Computed values

DFT (r2SCAN) predicts that orthorhombic CoSi2 in Cmce has a volume of the conventional unit cell (Z = 8) of 293.3 Å³.
DFT (r2SCAN) gives tetragonal SrLa2S2F4 in I4/mmm a volume of the conventional unit cell of 325.8 Å³, a number of atoms in the cell of 18 and a volume per atom of 18.10 Å³.